CuInUTe3 (Cmcm) by r2SCAN+rVV10 -> copper site moment -0.05 μB, uranium site moment 2.21 μB
C16H15NO3S2 (P-1), O vacancy, site 2i at 0.31 0.59 0.28 by hybrid DFT (HSE06) -> (0/1-) acceptor level above the valence band 3.24 eV, (0/1-) acceptor level below the conduction band 0.11 eV
Pd4B (I41/amd) by DFT (r2SCAN) -> density of states at the Fermi level 0.32 per eV per atom
YCoGe2 (Cmcm) by DFT (r2SCAN) (remark: metallic, and in good metals electrons carry most of the heat) -> electronic thermal conductivity LσT at room temperature (Wiedemann–Franz) 35 W m⁻¹ K⁻¹, bulk/shear modulus ratio 2.57, compressional wave velocity 5.01 km s⁻¹, transverse wave speed c_T 2.54 km s⁻¹, Debye sound velocity v_D 2.84 km s⁻¹, T_D 326 K, κ_min 0.83 W m⁻¹ K⁻¹